Q: What does PBEsol+DMFT give for ordered Hf₀.₅Zr₀.₅Rh₂ (space group F-43m, No. 216)?
A: The electronic specific heat coefficient Cel/T is 8.796 mJ/(mol K²).

Q: What does PBEsol+DMFT give for Co₂N (space group Pbcn, No. 60)?
A: The electronic specific heat coefficient Cel/T is 12.300 mJ/(mol K²).